First-principles data

crystal  space group  case  functional  result
C10H8I2N2O2Pb  C2/c  -  hybrid DFT (HSE06)  theoretical least direct gap 3.09 eV; theoretical band gap with spin-orbit coupling 2.88 eV; theoretical least direct gap with spin-orbit coupling 2.88 eV
Li$_{2}$MgZnN$_{2}$  R3m  neutral Li vacancy (site 1 of 2), 24-atom supercell, referenced to the pure elements  rMS-RPBEl  formation energy 1.84 eV
Au7In2SnBi2  C2/m  -  DFT (r2SCAN)  field gradient Vzz (In) -15.2 ×10²¹ V/m²; field gradient's asymmetry (In) 0.22; quadrupole coupling size (In) 284 MHz; highest NQR line (In) 47.2 MHz; field gradient Vzz (Sn) 7.32 ×10²¹ V/m²; field gradient's asymmetry (Sn) 0.84
Ag$_{2}$HgIrF$_{8}$  P2/m  -  DFT (r2SCAN)  electron density of states mass 20 m_e; effective density of conduction states at 300 K 2.2e+21 per cm³; distance to the next conduction band of its spin 0.70 eV; hole mass 7.3 m_e; hole density of states mass 5.5 m_e; effective density of valence states at 300 K 3.2e+20 per cm³